crystal & space group & case & method & remark & result & experimental value \\
\hline
bulk Janus 3R-MoSeS & - & temperature: 600 K & r2SCAN+rVV10 & - & median free path (heat carriers) 66 nm; median speed (heat carriers) 3.2 km/s; median lifetime (heat carriers) 15 ps & - \\
CrF$_{2}$ & P2$_{1}$/c, No. 14 & - & BLYP & - & spin moment of Cr 3.02 μB & ordered moment 3.96 μB (for Cr, 4.2 K) \\
Zn$_{2}$CdMgSe$_{4}$ & I-42m, No. 121 & substitutional Li impurity at the Mg site & r2SCAN+rVV10 with HSE06 band edges & further charges may be stable & unpaired electrons (charge 0) 1; unpaired electrons (charge -1) 0.00 & - \\
HfVFe & Imma & - & r²SCAN & - & mean Bader charge (Hf) 1.18 e; mean Bader charge (V) 0.07 e; mean Bader charge (Fe) -1.25 e & - \\
CrBO3 & R-3c & (10-14) surface, ending in O over CrBO & r2SCAN+U & - & filled surface states above valence top 0.22 eV; empty surface states below conduction bottom 0.37 eV; tensile surface stress averaged over directions 1.4 N/m & - \\
RuAmSr$_{2}$O$_{6}$ & P2$_{1}$/c, No. 14 & - & HSE06 & - & calculated band gap 1.25 eV & - \\
Al$_{4}$In$_{4}$PAs$_{7}$ & R3m, No. 160 & - & HISS+SOC & - & electron effective mass 0.10 electron masses & - \\
EuFrCl$_{3}$ & I4/mcm, No. 140 & - & HSE06 & - & calculated least direct gap 2.93 eV; calculated band gap with spin-orbit coupling 2.63 eV & - \\
Mg2CdSe3 & Cmc21 & - & r2SCAN with the gap of HSE06, with independent particles & - & film's extinction coefficient k at 193 nm 1.51; film's refractive index n at 193 nm 2.41 & - \\
Sr$_{5}$Li$_{2}$Cl$_{12}$ & C2/m, No. 12 & - & r2SCAN+rVV10 & - & hole mass (along b) 0.72 m_e; hole mass (at 3° from c) 22 m_e & - \\
RhKO$_{2}$ & P6$_{3}$/mmc, No. 194 & - & r²SCAN & - & field gradient Vzz (O) -5.42 ×10²¹ V/m²; field gradient's asymmetry (O) 0.00; quadrupole coupling size (O) 3.36 MHz; highest NQR line (O) 1.01 MHz & - \\
Fe$_{2}$GdRaO$_{5}$ & P4/mmm, No. 123 & - & r2SCAN+U & - & energy above hull 24 meV/atom; density 7.99 g/cm³; formation energy with spin-orbit coupling -2.513 eV/atom & - \\
CoPbCsCl$_{5}$ & C2/c, No. 15 & - & r2SCAN+U+rVV10 & - & electron mass (along b) 6.0 m_e; electron mass (at 9° from a) 12 m_e; electron mass (at 9° from the normal to the ab plane) 44 m_e & - \\
CaNpO4 & C2/m & - & HSE06 & - & calculated least direct gap 2.68 eV & - \\
WTiC$_{2}$ & P6$_{3}$/mmc, No. 194 & - & r²SCAN & - & shear modulus 241.4 GPa; Young's modulus 582 GPa & - \\
La5Rh3Ga2 & I213 & - & r²SCAN & - & field gradient Vzz (Rh) 16.1 ×10²¹ V/m²; field gradient's asymmetry (Rh) 0.86; field gradient Vzz (Ga) 2.75 ×10²¹ V/m²; field gradient's asymmetry (Ga) 0.00; quadrupole coupling size (Ga) 11.4 MHz; highest NQR line (Ga) 5.68 MHz & - \\
palladium diselenide monolayer contacted by aluminum(111) & - & - & r2SCAN+rVV10 with HSE06 band edges & the sheet didn't stay whole; this method failed a lab check: a barrier's change between two contacts, against spectra & electron barrier 0.87 eV; hole barrier 1.375 eV & - \\
Sc2InSn2 & P4/mbm & - & r²SCAN & - & formation energy -0.43 eV per atom & - \\
Nb$_{2}$BaO$_{6}$ & Pbam, No. 55 & substitutional C impurity at the O site, site multiplicity 4, Wyckoff letter h, frac. coords 0.2 0.54 0.5 & HSE06 & further charges may be stable & transition level above valence band (+4/+2) 2.62 eV; transition level below conduction band (+4/+2) 1.46 eV; transition level above valence band (+2/-2) 2.98 eV; transition level below conduction band (+2/-2) 1.10 eV & - \\
Y2Pd2Ag & P4/mbm & - & r²SCAN & - & absorption of a small sphere in water (400 to 700 nm) 24 μm²/μm³; absorption of a small sphere in water (700 to 1350 nm) 6.8 μm²/μm³ & - \\
Cd4TeSe3 & R3m & Li on Cd's site, site 3a at 0 0 0.75, in the growth that favours it most & r2SCAN+rVV10 with HSE06 band edges & - & formation energy with Fermi level at valence band top (charge 0) 0.67 eV; formation energy with Fermi level at valence band top (charge -1) 0.75 eV & - \\
RuNbAs & F-43m, No. 216 & - & OFR2 & - & formation energy -0.54 eV per atom & - \\
monoclinic niobium pentoxide (100)/rhombohedral Sr$_{3}$P$_{2}$O$_{8}$(01-12), fit 2 & - & - & r2SCAN+rVV10 & - & work of separation 0.939 J/m²; shortest distance across 1.99 Å; interface dipole 1.80 eV & - \\
BaSb$_{2}$S$_{4}$ & Cc, No. 9 & - & r2SCAN+rVV10 & - & hydrostatic bulk modulus 20.1 GPa & - \\
Ru$_{3}$ZrBa$_{4}$O$_{12}$ & R-3m, No. 166 & - & r2SCAN shifted to the HSE06 gap & - & refractive index at 589 nm (across c) 2.01; refractive index at 589 nm (along c) 2.18 & - \\
Bi2O3 & P-3m1 & - & GGA-PBEsol & - & formation energy -1.23 eV per atom & Bi2O3 (P21/c): formation enthalpy -577 kJ/mol, or -1.196 eV/atom (298 K) \\
ZrAsTe & Immm & - & r²SCAN & - & absorption of a small sphere in water (400 to 700 nm) 9.9 μm²/μm³; absorption of a small sphere in water (700 to 1350 nm) 4.7 μm²/μm³ & - \\
tetragonal Mo$_{3}$B$_{2}$(100)/tetragonal barium triselenide (100) & - & - & r2SCAN+rVV10 with HSE06 band edges & this method failed a lab check: a barrier's change between two metals on one substrate & electron barrier 1.61 eV; hole barrier 0.244 eV & - \\
Ca3As2P & P-62m & - & HSE06 & - & lattice constant a 7.792 Å; lattice constant c 5.852 Å; density 3.249 g/cm³; mean distance to the nearest neighbour 2.700 Å; mean distance from Ca to its 6 nearest neighbours 2.997 Å & - \\
Li2(UO2)3(P2O7)2 & P-1 & - & r²SCAN & - & electrons per atom (filled shells, U 6d) 1.7; band centre from the valence band top (filled shells, U 6d) -3.23 eV; electrons per atom (filled shells, U 5f) 2.6; band centre from the valence band top (filled shells, U 5f) -1.53 eV; electrons per atom (filled shells, P 3p) 1.1; band centre from the valence band top (filled shells, P 3p) -5.17 eV & - \\
HgAg$_{2}$SiSe$_{2}$S$_{2}$ & C2, No. 5 & p-type conduction & r2SCAN + spin-orbit coupling & The undoped crystal's own electrons and holes change the coefficient by 10 μV/K or more up to 10¹⁸ per cm³ at 600 K and up to 10¹⁹ at 900 K, and the second set's often at heavier doping and lower temperature too. Those values, of which some even have their sign reversed, hang on the gap, and on giving electrons and holes the same relaxation time. r2SCAN usually makes a gap too narrow. HSE06 gives these bands a gap of 1.25 eV & Seebeck coefficient at 600 K (doping 1e+18 per cm³) 616 μV/K; Seebeck coefficient at 600 K (doping 1e+19 per cm³) 461 μV/K; Seebeck coefficient at 600 K (doping 1e+20 per cm³) 268 μV/K; Seebeck coefficient at 600 K (doping 1e+21 per cm³) 114 μV/K & - \\
V3WFe2 & Cmmm & - & r²SCAN & - & site moments (W) 0.38 μB & - \\